Calculated properties

Compound & Symmetry & Case & Theory & Remark & Result \\
\hline
tetragonal InGaP2 (112) [zincblende (110)]/tetragonal AlGaAs2 (100) [zincblende (110)] stack, fit 3 & - & - & HSE06 & not checked against measurements & Ev(InGaP2) - Ev(AlGaAs2) -0.13 eV; Ec(InGaP2) - Ec(AlGaAs2) -0.10 eV \\
H2IRb & Pmmn & on the lattice of CsH2I & HSE06+BSE & - & binding energy of the first direct exciton 1.278 eV; spectral position of the lowest-energy bright exciton 4.020 eV; real part of the complex refractive index at 589 nm with excitonic effects 1.843 \\
AlAsSZn & R3m & - & r²SCAN & - & mean Bader basin volume V_Bader of Zn 14.5 Å³; mean Bader basin volume V_Bader of Al 6.5 Å³; mean Bader basin volume V_Bader of As 35.6 Å³; mean Bader basin volume V_Bader of S 28.5 Å³ \\
MgNi9Y2 & R3m & - & r²SCAN & - & μ0M 0.18 T; P(EF) -46 % \\
β-Ga2Se3 & Cc & electrons & r2SCAN + SOC & - & (S²σ/τ)_max at T = 300 K 6.5 ×10¹⁰ W/(m K² s); (S²σ/τ)_max at T = 600 K 20 ×10¹⁰ W/(m K² s); (S²σ/τ)_max at T = 900 K 37 ×10¹⁰ W/(m K² s) \\
Nb3Te on SiGe (110) & - & - & r2SCAN with HSE06 band edges & this method failed its lab check & n-type barrier height 0.63 eV; p-type barrier height 0.41 eV \\
F6Li2V & P4_2/mnm & - & r2SCAN+rVV10 & - & shear modulus G 35 GPa; Young's modulus of elasticity 89 GPa \\
SrPt5Ga3 & Cmcm & - & r²SCAN & - & E_form -0.75 eV/atom \\
TlMoO2F3 & Imma & - & r2SCAN+rVV10 & - & energy above the convex hull 0.0 meV per atom; cohesive energy per atom 4.74 eV/atom; ρ_calc 5.78 g/cm3; spin-orbit-corrected formation energy per atom -2.325 eV/atom \\
CaMn2O14P4 & P1 & - & HSE06 & - & magnitude of the largest Mn magnetic moment within atomic spheres 3.29 μ_B \\
MgSb2Sr2 & Cmc2_1 & at 300 K & r2SCAN+rVV10 & - & frequency below which phonons contribute 50% of κL 37 cm-1; frequency below which phonons contribute 90% of κL 90 cm-1 \\
Sc4S3 & R-3m & - & SCAN & - & D(E) averaged from about 0.2 eV below to about 0.2 eV above EF 0.548 states/eV per atom \\
Al2Mg5Sb6 & Pbam & - & r2SCAN+rVV10 & - & ρλ product along the least favorable axis 314 ×10⁻¹⁶ Ω m² \\
Ge2In4La2Ni & I4/mmm & - & r²SCAN & - & D(E) averaged from about 0.2 eV below to about 0.2 eV above EF 0.380 states/eV per atom \\
AgMg2InTe4 & I-42m & - & Boltzmann equation in the hybrid HSE06 & - & κC/(κP + κC) at 300 K (phonon BTE, HSE06) 2.16 %; highest-to-lowest directional ratio of lattice thermal conductivity κl at 300 K obtained by solving the BTE with HSE06 1.03; κL along the lowest-κL direction (HSE06, 300 K) 3.15 W/(m·K); mean ratio of phonon linewidth to phonon frequency at 300 K from the Boltzmann equation with HSE06 force constants 1.46 %; orientationally averaged κph at T = 300 K from the BTE with HSE06 force constants 3.21 W/(m·K) \\
Br6K3Na2Tl & C2/m & - & r2SCAN+rVV10 & - & E_form -1.72 eV/atom \\